Within r²SCAN+rVV10, PdRh2Te6 (P-31m) is found to have a layer strain upon isolation from the bulk of -4.9 %, a basal spacing of the crystal of 5.28 Å and a minimum interlayer atom–atom distance of 3.39 Å.